r2SCAN+U gives the iron titanium oxide FeTiO3 (space group Cc) an average electron effective mass of 3.20 m_0.
r2SCAN+rVV10 predicts that Rb3AlP2 (space group Ibam) has an average electron effective mass of 0.25 m_0.
r2SCAN+U gives PbMn3C4O12 (space group R32) an average electron effective mass of 3.40 m_0.
r2SCAN+rVV10 gives Ra2NBr (space group R-3m) an average electron effective mass of 0.25 m_0.
SCAN+rVV10 gives the cesium rubidium oxide Cs3RbO2 (space group P-4m2) an average electron effective mass of 0.36 m_0.
DFT-PBEsol gives the cesium lead telluride Cs2PbTe2 (space group Ibam) (+2.4% biaxial strain in the (001) plane) (remark: doubtful) an average electron effective mass of 1.07 m_0.
r2SCAN+rVV10 gives SiP2Se6 (space group R3) an average electron effective mass of 0.27 m_0.
DFT (LDA) gives Sc2H2O2SeS (space group Pm) an average electron effective mass of 1.87 m_0.
r2SCAN+rVV10 predicts that the cesium rubidium beryllium iodide CsRbBeI4 (space group P21/m) has an average electron effective mass of 0.38 m_0.
DFT-HSE06 predicts that the lead cadmium tin selenide Pb2CdSn3Se6 (space group C2/m) (remark: doubtful) has an average electron effective mass of 0.17 m_0.
rVV10 gives Li4NI (space group P4/nmm) an average electron effective mass of 0.25 m_0.
PBEsol+D3 gives the potassium rubidium lithium iodide KRbLi2I4 (space group Amm2) an average electron effective mass of 0.32 m_0.
DFT-r2SCAN gives the strontium lanthanum gallium oxide SrLaGa3O7 (space group Cmm2) an average electron effective mass of 0.41 m_0.
r2SCAN+D3(BJ) predicts that H3Se2 (space group P1) (at 3 GPa) has an average electron effective mass of 0.32 m_0.
DFT-r2SCAN gives K2TeClF5 (space group P21/c) an average electron effective mass of 2.50 m_0.
DFT-r2SCAN gives ZnInPS (space group R3m) an average electron effective mass of 0.16 m_0.
DFT-r2SCAN gives Li5HF4 (space group R-3m) (+1.5% biaxial strain in the (0001) plane) an average electron effective mass of 0.74 m_0.
HISS predicts that In4GaAs2Sb3 (space group R3m) (remark: doubtful: the gap is so narrow that the bands may be inverted) has an average electron effective mass of 0.03 m_0.
r2SCAN+rVV10 gives UO2I (space group Cmcm) an average electron effective mass of 17.00 m_0.
r2SCAN+rVV10 predicts that the silver zinc indium selenide AgZnInSe3 (space group Cm) has an average electron effective mass of 0.09 m_0.
r2SCAN+rVV10 predicts that the thallium holmium erbium selenide Tl2HoErSe4 (space group P2/m) has an average electron effective mass of 0.87 m_0.
r2SCAN+rVV10 gives C6H12N2O8 (space group P21/c) an average electron effective mass of 11.00 m_0.
When Ar (solid, Fm-3m) at ambient pressure is measured, the electron mass is 0.5 m_e (from Wannier series of Xe impurity, impurity exciton spectra). rVV10 predicts that Ar (space group Fm-3m) (at 4 GPa) has an average electron effective mass of 0.47 m_0.
DFT-PBEsol gives the calcium zirconium tin oxide Ca2ZrSnO6 (space group Pmm2) an average electron effective mass of 0.40 m_0.
DFT-PBEsol predicts that the beryllium silver bromide BeAg2Br4 (space group I-42m) has an average electron effective mass of 0.28 m_0.
r2SCAN+rVV10 predicts that TlTcH2Cl8 (space group C2/m) has an average electron effective mass of 3.80 m_0.
r2SCAN+rVV10 gives the sodium terbium plutonium telluride Na2TbPuTe4 (space group P2/m) an average electron effective mass of 9.10 m_0.
DFT-r2SCAN gives chalcopyrite MgSiP2 an average electron effective mass of 0.36 m_0.
GLLB-SC predicts that Pb3Si3N8 (space group P-6) has an average electron effective mass of 0.32 m_0.
r2SCAN+rVV10 gives C12H15NO4 (space group P-1) an average electron effective mass of 19.00 m_0.
r2SCAN+rVV10 predicts that cis-PtN2H6Cl2 has an average electron effective mass of 1.80 m_0.
r2SCAN+rVV10 gives the lead zirconium oxide PbZrO3 (space group R-3) an average electron effective mass of 0.97 m_0.